Calculated properties

Mg4PtCu in No. 97, spin-orbit: if heavy by Ziman's formula (on r2SCAN's electron-phonon coupling, with PBEsol's spin-orbit correction) -> relative increase in electron-phonon resistivity with temperature at room temperature in r²SCAN (spin-orbit correction included, if any) 0.365 % per K
NbWB3 in No. 63 by Ziman's formula (on r2SCAN's electron-phonon coupling, with PBEsol's spin-orbit correction) -> relative increase in electron-phonon resistivity with temperature at room temperature in r²SCAN (spin-orbit correction included, if any) 0.413 % per K
CaMgAu in No. 62 by Ziman's formula (on r2SCAN's electron-phonon coupling, with PBEsol's spin-orbit correction) -> relative increase in electron-phonon resistivity with temperature at room temperature in r²SCAN (spin-orbit correction included, if any) 0.355 % per K